Compound, Space group, Theory, Result
interface between ScGa and AlGaN2(000-1), -, r2SCAN, interface energy 0.04 J/m²
SnSi7C8, "P-4m2, #115", GFN1-xTB (tight binding), mean electron mass 0.45 m_e